{"compound": "Zn4B6O12Te", "space_group": "I-43m", "system": "at 300 K", "method": "r²SCAN", "median speed of heat-carrying phonons [km s⁻¹]": 3.7}
{"compound": "orthorhombic CsSe3TbZn", "space_group": "Cmcm", "system": "at 300 kelvin", "method": "r²SCAN+rVV10", "median group velocity vg of the heat carriers in the most thermally resistive direction [km s⁻¹]": 0.99, "median heat-carrier lifetime in the least thermally conductive direction [ps]": 15}
{"compound": "orthorhombic CuInS4Y2", "space_group": "Cmcm", "system": "at 300 kelvin", "method": "r²SCAN", "median group velocity vg of the heat carriers in the most thermally resistive direction [km s⁻¹]": 1.4, "median heat-carrier lifetime in the least thermally conductive direction [ps]": 11}
{"compound": "Cs2LiAl3F12", "space_group": "R-3m", "system": "at 300 K", "method": "r²SCAN", "median group velocity vg of the heat carriers in the most thermally resistive direction [km s⁻¹]": 1.3, "median heat-carrier lifetime in the least thermally conductive direction [ps]": 3.6}
{"compound": "rhombohedral B2CaIrO6", "space_group": "R-3", "system": "at 300 kelvin", "method": "r²SCAN", "median group velocity vg of the heat carriers in the most thermally resistive direction [km s⁻¹]": 2.2, "median heat-carrier lifetime in the least thermally conductive direction [ps]": 22}
{"compound": "tetragonal LaO2TeY", "space_group": "I4mm", "system": "at 600 kelvin", "method": "r²SCAN", "median phonon group velocity (heat-carrying modes, κ_max direction) [km s⁻¹]": 2.0, "median lifetime of heat-carrying phonons along the direction of highest thermal conductivity [ps]": 1.7}
{"compound": "rhombohedral AsP", "space_group": "R-3m", "system": "at 600 kelvin", "method": "r²SCAN+rVV10", "median group velocity vg of the heat carriers in the most thermally resistive direction [km s⁻¹]": 0.98, "median heat-carrier lifetime in the least thermally conductive direction [ps]": 32}
{"compound": "α-N2SZr2", "system": "at 300 kelvin", "method": "r²SCAN", "median group velocity vg of the heat carriers in the most thermally resistive direction [km s⁻¹]": 2.4, "median heat-carrier lifetime in the least thermally conductive direction [ps]": 12}
{"compound": "NaBeAs", "space_group": "P63/mmc", "system": "at 300 K", "method": "r²SCAN", "median phonon group velocity (heat-carrying modes, κ_max direction) [km s⁻¹]": 2.7, "median lifetime of heat-carrying phonons along the direction of highest thermal conductivity [ps]": 9.2}
{"compound": "trigonal C2K2Pt", "space_group": "P-3m1", "system": "at 600 kelvin", "method": "r²SCAN", "median phonon group velocity (heat-carrying modes, κ_max direction) [km s⁻¹]": 5.9, "median lifetime of heat-carrying phonons along the direction of highest thermal conductivity [ps]": 2.3}
{"compound": "monoclinic InS4Sb", "space_group": "P2/m", "system": "at 600 kelvin", "method": "r²SCAN+rVV10", "median phonon group velocity (heat-carrying modes, κ_max direction) [km s⁻¹]": 2.5, "median lifetime of heat-carrying phonons along the direction of highest thermal conductivity [ps]": 6.5}
{"compound": "trigonal Al2K2O7Sb2", "space_group": "P-3m1", "system": "at 300 kelvin", "method": "r²SCAN", "median group velocity vg of the heat carriers in the most thermally resistive direction [km s⁻¹]": 1.8}
{"compound": "monoclinic B4BaO12Sb2", "space_group": "C2/c", "system": "at 300 kelvin", "method": "r²SCAN", "median phonon group velocity (heat-carrying modes, κ_max direction) [km s⁻¹]": 2.1, "median lifetime of heat-carrying phonons along the direction of highest thermal conductivity [ps]": 11}
{"compound": "monoclinic TeO3 (tellurium trioxide)", "space_group": "C2/m", "system": "at 300 kelvin", "method": "r²SCAN+rVV10", "median group velocity vg of the heat carriers in the most thermally resistive direction [km s⁻¹]": 1.3, "median heat-carrier lifetime in the least thermally conductive direction [ps]": 40}
{"compound": "monoclinic Al4O7Zn", "space_group": "C2/c", "system": "at 300 kelvin", "method": "r²SCAN", "median phonon group velocity (heat-carrying modes, κ_max direction) [km s⁻¹]": 3.9, "median lifetime of heat-carrying phonons along the direction of highest thermal conductivity [ps]": 13}
{"compound": "orthorhombic SnTe (tin(II) telluride)", "space_group": "Pnma", "system": "at 300 kelvin", "method": "r²SCAN+rVV10", "median group velocity vg of the heat carriers in the most thermally resistive direction [km s⁻¹]": 0.95, "median heat-carrier lifetime in the least thermally conductive direction [ps]": 11}
{"compound": "monoclinic Ta2O5 (tantala)", "space_group": "C2/m", "system": "at 600 kelvin", "method": "r²SCAN", "median phonon group velocity (heat-carrying modes, κ_max direction) [km s⁻¹]": 4.5, "median lifetime of heat-carrying phonons along the direction of highest thermal conductivity [ps]": 0.91}
{"compound": "orthorhombic PSY", "space_group": "Pnma", "system": "at 600 kelvin", "method": "r²SCAN", "median phonon group velocity (heat-carrying modes, κ_max direction) [km s⁻¹]": 2.2, "median lifetime of heat-carrying phonons along the direction of highest thermal conductivity [ps]": 3.2}
{"compound": "tetragonal CaMn2O5S2Sr3", "space_group": "I-4m2", "system": "at 300 kelvin", "method": "r²SCAN", "median group velocity vg of the heat carriers in the most thermally resistive direction [km s⁻¹]": 2.6, "median heat-carrier lifetime in the least thermally conductive direction [ps]": 34}
{"compound": "trigonal AsO6SbSr", "space_group": "P312", "system": "at 300 kelvin", "method": "r²SCAN", "median group velocity vg of the heat carriers in the most thermally resistive direction [km s⁻¹]": 1.7, "median heat-carrier lifetime in the least thermally conductive direction [ps]": 14}
{"compound": "3R-ZrCl2", "space_group": "R3m", "system": "at 600 K", "method": "r²SCAN+rVV10", "median group velocity vg of the heat carriers in the most thermally resistive direction [km s⁻¹]": 1.6, "median heat-carrier lifetime in the least thermally conductive direction [ps]": 23}
{"compound": "hexagonal Cl3La3O6U", "space_group": "P6_3/m", "system": "at 600 kelvin", "method": "r²SCAN", "median group velocity vg of the heat carriers in the most thermally resistive direction [km s⁻¹]": 1.5, "median heat-carrier lifetime in the least thermally conductive direction [ps]": 3.6}
{"compound": "monoclinic CuP2O6 (copper(II) metaphosphate)", "space_group": "C2/c", "system": "at 300 kelvin", "method": "r²SCAN", "median speed of heat-carrying phonons [km s⁻¹]": 1.8}
{"compound": "monoclinic O4Sb2Sr", "space_group": "C2/m", "system": "at 300 kelvin", "method": "r²SCAN+rVV10", "median group velocity vg of the heat carriers in the most thermally resistive direction [km s⁻¹]": 1.5, "median heat-carrier lifetime in the least thermally conductive direction [ps]": 23}
{"compound": "cubic Mg4N12P6Te", "space_group": "I-43m", "system": "at 300 kelvin", "method": "r²SCAN", "median speed of heat-carrying phonons [km s⁻¹]": 4.0}
{"compound": "BiSe2", "space_group": "C2/m", "system": "at 300 K", "method": "r²SCAN+rVV10", "median phonon group velocity (heat-carrying modes, κ_max direction) [km s⁻¹]": 1.3, "median lifetime of heat-carrying phonons along the direction of highest thermal conductivity [ps]": 11}
{"compound": "hexagonal Cl3O6Pr3W", "space_group": "P6_3/m", "system": "at 300 kelvin", "method": "r²SCAN", "median group velocity vg of the heat carriers in the most thermally resistive direction [km s⁻¹]": 1.8, "median heat-carrier lifetime in the least thermally conductive direction [ps]": 12}
{"compound": "monoclinic Bi8K2Se13", "space_group": "C2/m", "system": "at 300 kelvin", "method": "r²SCAN+rVV10", "median phonon group velocity (heat-carrying modes, κ_max direction) [km s⁻¹]": 1.2, "median lifetime of heat-carrying phonons along the direction of highest thermal conductivity [ps]": 12}
{"compound": "triclinic As2GeO7", "space_group": "P-1", "system": "at 600 kelvin", "method": "r²SCAN", "median phonon group velocity (heat-carrying modes, κ_max direction) [km s⁻¹]": 2.7, "median lifetime of heat-carrying phonons along the direction of highest thermal conductivity [ps]": 5.1}
{"compound": "orthorhombic MgNb2S4", "space_group": "Pnnm", "system": "at 600 kelvin", "method": "r²SCAN", "median group velocity vg of the heat carriers in the most thermally resistive direction [km s⁻¹]": 2.1, "median heat-carrier lifetime in the least thermally conductive direction [ps]": 8.8}
{"compound": "monoclinic K2S6Sc2Sn", "space_group": "C2/m", "system": "at 600 kelvin", "method": "r²SCAN+rVV10", "median group velocity vg of the heat carriers in the most thermally resistive direction [km s⁻¹]": 1.7, "median heat-carrier lifetime in the least thermally conductive direction [ps]": 4.5}
{"compound": "CsGaS2-mC16", "system": "at 300 kelvin", "method": "r²SCAN+rVV10", "median phonon group velocity (heat-carrying modes, κ_max direction) [km s⁻¹]": 3.2, "median lifetime of heat-carrying phonons along the direction of highest thermal conductivity [ps]": 3.0}